Calculations on La2Pd in R-3m with GGA-PBEsol yield a unit cell volume (hexagonal axes) of 270.1 Å³ and a number of formula units Z of 3.